Simulation summary

When Rb4TeSe in P21/m is calculated with r2SCAN+rVV10, the area-averaged γ of the equilibrium crystal shape (ECS) is 0.28 J m-2, the Wulff area ratio A_{hkl}/A_total for the dominant form is 24 %, the flatness of the minimum-surface-energy crystal shape is 1.03, the Wulff shape elongation is 1.09, the sphericity (Wulff construction) is 0.93 and the energy of formation for a particle 5 nanometres in size is -1.131 eV per atom.